When Ni2CuO4 (space group C2/m) is calculated with r2SCANh, the net magnetic moment μ is 0.14 μB per atom.

When HgCu2SiSe4 (space group Pmn21) is calculated with r2SCAN with spin–orbit coupling (remark: The undoped crystal's own electrons and holes change the coefficient by 10 μV/K or more up to 10¹⁹ per cm³ at 600 K and up to 10²⁰ at 900 K, and the second set's often at heavier doping and lower temperature too. Those values, of which some even have their sign reversed, hang on the gap, and on giving electrons and holes the same relaxation time. r2SCAN usually makes a gap too narrow. HSE06 gives these bands a gap of 1.01 eV), the σ_cc/τ at zero doping and T = 300 K is 0.0050 ×10¹⁸ per Ω m s, the σ_cc/τ at zero doping and T = 600 K is 0.23 ×10¹⁸ per Ω m s and the σ_cc/τ at zero doping and T = 900 K is 1.0 ×10¹⁸ per Ω m s.

When S on F's site in Cs2HfF6 (space group P-3m1) (in the growth that favours it most) is calculated with r2SCAN with HSE06 band edges (remark: further charges may be stable), the energy of formation for net charge +3 with the electron chemical potential at the VBM is -6.93 eV, the energy of formation for net charge +2 with the electron chemical potential at the VBM is -4.11 eV, the energy of formation for net charge +1 with the electron chemical potential at the VBM is -1.78 eV, the energy of formation for net charge 0 with the electron chemical potential at the VBM is 1.96 eV and the energy of formation for net charge -1 with the electron chemical potential at the VBM is 7.29 eV.

We ran r2SCAN+rVV10 on C26H30N12O8 (space group P-1) and found that its N 2p electron count per atom (filled states) is 3.7 and its normalized first moment of the occupied N 2p projected density of states about the VBM is -4.41 eV.